DFT results

r2SCAN gives the tetragonal ZrBaN2(001) surface (#129) (Ba termination above N) a γ_surf of 0.60 J/m².
r2SCAN gives the orthorhombic K5H4F(100) surface (#71) (slab thickness = 3.9 Å) a γ_surf of 0.32 J/m².
r2SCAN gives the chalcopyrite BeSiAs2(110) surface (#122) a γ_surf of 1.00 J/m².
r2SCAN gives the orthorhombic GaHf3O(130) surface (#63) a γ_surf of 1.60 J/m².
r2SCAN+rVV10 predicts that the (01-11) surface of Li3LaAs2 (P-3m1) has a γ_surf of 0.75 J/m².
r2SCAN gives the orthorhombic Al3Nb2(131) surface (#43) a γ_surf of 2.07 J/m².
r2SCAN predicts that the trigonal Hf3C2P2(0001) surface (#164) has a γ_surf of 0.90 J/m².
PET-OMAD-S (machine-learned potential) predicts that the orthorhombic W2B3(100) surface (#44) (slab thickness = 4.5 Å) has a γ_surf of 3.55 J/m².
r2SCAN predicts that the (110) surface of Ba3Nb5O15 (P4/mbm) (ending in half a plane of Ba over O) has a γ_surf of 1.02 J/m².
r2SCAN predicts that the tetragonal Cu2NaAsSe4(101) surface (#121) (remark: may be polar) has a γ_surf of 0.32 J/m².
r2SCAN+rVV10 predicts that the tetragonal InBaAs(210) surface (#129) has a γ_surf of 0.51 J/m².
r2SCAN+rVV10 gives the hexagonal indium monotelluride(10-12) surface (#194) a γ_surf of 0.40 J/m².
r2SCAN gives the (0001) surface of Cu4Hf3O8 (R-3m) a γ_surf of 0.87 J/m².
r2SCAN predicts that the tetragonal Ag2CaF8(100) surface (#124) (remark: may be polar) has a γ_surf of 0.55 J/m².
r2SCAN predicts that the orthorhombic Sn2BaTe3(110) surface (#26) (slab thickness = 4.1 Å) has a γ_surf of 0.23 J/m².
r2SCAN predicts that the tetragonal Ga2Sr3O6(001) surface (#139) has a γ_surf of 0.75 J/m².
r2SCAN predicts that the tetragonal In8IrSc2(001) surface (#123) has a γ_surf of 0.82 J/m².
r2SCAN gives the cubic AlFeCo2(110) surface (#225) a γ_surf of 2.53 J/m².
r2SCAN predicts that the (10-10) surface of In5Sn (R32) (9.9 Å film) (remark: doubtful: it includes the strain energy of another functional's geometry) has a γ_surf of 0.27 J/m².
r2SCAN gives the monoclinic CaP4O11(10-1) surface (#14) (a half layer of O termination above a half layer of O and PO) a γ_surf of 0.63 J/m².
HSE12s predicts that the monoclinic Sc5S2(001) surface (#15) (slab thickness = 15.5 Å) (remark: doubtful: it includes the strain energy of another functional's geometry) has a γ_surf of 1.30 J/m².
r2SCAN+rVV10 gives the rhombohedral Sc2CaSe4(0001) surface (#166) a γ_surf of 0.14 J/m².
r2SCAN+rVV10 gives the monoclinic SrGeSe2(001) surface (#14) a γ_surf of 0.52 J/m².
HSE06 gives the monoclinic InAgBaP2(110) surface (#12) (slab thickness = 8.1 Å) a γ_surf of 0.52 J/m².
r2SCAN gives the tetragonal IrMnLaGe2(001) surface (#119) (a half layer of La termination above Ge) a γ_surf of 1.36 J/m².
r2SCAN+rVV10 predicts that the orthorhombic FeV11(001) surface (#71) (slab thickness = 18.6 Å) has a γ_surf of 3.09 J/m².
r2SCAN predicts that the rhombohedral ScRbS2(10-14) surface (#166) has a γ_surf of 0.33 J/m².
HSE06 predicts that the tetragonal AgNi2La2(101) surface (#127) (slab thickness = 6.8 Å) (remark: doubtful: it includes the strain energy of another functional's geometry) has a γ_surf of 1.07 J/m².
r2SCAN gives the (010) surface of Ba6PtAs2 (C2/m) (9.2 Å film) (remark: doubtful: it includes the strain energy of another functional's geometry) a γ_surf of 0.48 J/m².
r2SCAN+U gives the (010) surface of Ca2CrSbO6 (P21/c) (ending in 2 O over Ca) a γ_surf of 1.63 J/m².
r2SCAN predicts that the triclinic ReFe3O8(01-1) surface (#1) has a γ_surf of 0.50 J/m².
In experiments on Cu0.6Au0.4 (alloy), the mean surface energy is 0.93 J/m² (1123 K). r2SCAN+rVV10 gives the tetragonal Au2Cu3(103) surface (#139) a γ_surf of 1.63 J/m².